DFT results

## cubic Rb2SnBr6
r²SCAN results
unit cell volume: 1243 Å³
number of atoms in the cell: 36
volume per atom: 34.53 Å³

## NaAsSe2 in Pbca
r²SCAN+D3 results
unit cell volume (64 atoms): 1640 Å³
volume per atom: 25.63 Å³

## 1T-NbS2
r²SCAN+D3(BJ) results
conventional cell volume: 57.52 Å³
number of formula units Z: 1

## intermetallic CePd6Cd in P4/mmm
r²SCAN results
unit cell volume: 133.4 Å³
number of formula units Z: 1

## B1 PbSe
r²SCAN+SOC results
cell volume (Z = 4): 234.4 Å³
volume per atom: 29.30 Å³

## rhombohedral CrCl3 in R-3
rev-vdW-DF2 results
conventional cell volume (hexagonal axes): 523.9 Å³
number of atoms in the cell: 24
volume per atom: 21.83 Å³

## CdHg2Te3 in P3m1
r²SCAN results
unit-cell volume (Z = 1): 212.6 Å³

## praseodymium nickel silicide Pr3NiSi3 in Imm2
r²SCAN results
cell volume (Z = 2): 318.6 Å³

## Nb2SeS2 in P21/c
optB88-vdW results
unit cell volume (40 atoms): 760.0 Å³
volume per atom: 19.00 Å³

## strontium cobalt platinum oxide Sr3CoPtO6 in Cc
PBE+U results
cell volume (Z = 4): 615.6 Å³
volume per atom: 13.99 Å³

## intermetallic BaPd2Ag10 in Fmmm
r²SCAN results
unit-cell volume: 1000 Å³
number of formula units Z: 4
volume per atom: 19.24 Å³

## In3Al2PSb4 in C2
r²SCAN results
cell volume V (20 atoms): 611.1 Å³

## yavapaiite-type SrGeP2O8 in C2/m
vdW-DF3-opt1 results
conventional cell volume (Z = 2): 290.7 Å³

## intermetallic Sr3Mg2Ag4 in C2/m
r²SCAN results
conventional cell volume (Z = 2): 500.8 Å³

## strontium titanium ruthenium oxide Sr2TiRuO6 in P4/mmm
DFT-LDA results
unit cell volume: 114.4 Å³
number of atoms in the cell: 10
volume per atom: 11.44 Å³

## intermetallic CuNiAl in P3m1
EAM (force field) results
unit cell volume: 78.26 Å³
number of atoms in the cell: 6
volume per atom: 13.04 Å³

## tantalum niobium nitride TaNb2N3 in P2/m
PET-OMat-S (machine-learned potential) results
unit cell volume: 132.3 Å³
number of formula units Z: 2

## Ti4GaAlN2 in P-6m2
PET-OMAD-S (machine-learned potential) results
volume of the conventional unit cell (8 atoms): 102.0 Å³
volume per atom: 12.75 Å³

## β-MnS in F-43m
r²SCAN+D4 results
unit cell volume: 167.8 Å³
number of atoms in the cell: 8
volume per atom: 20.97 Å³

## zincblende SiGe in F-43m
r²SCAN results
volume of the conventional unit cell: 170.4 Å³
number of formula units Z: 4
volume per atom: 21.29 Å³

## magnesium cadmium zinc selenide MgCdZn2Se4 in P3m1
GGA-PBEsol results
cell volume: 197.5 Å³
number of formula units Z: 1

## BaTi2O5 in Pnma
r²SCAN results
unit-cell volume: 440.9 Å³
number of atoms in the cell: 32
volume per atom: 13.78 Å³

## Ca3MnAsF5 in P-3m1
r²SCAN+U results
unit cell volume (20 atoms): 321.0 Å³
volume per atom: 16.05 Å³

## InGaPSb in R3m
WC results
unit-cell volume (hexagonal axes): 659.6 Å³
number of formula units Z: 6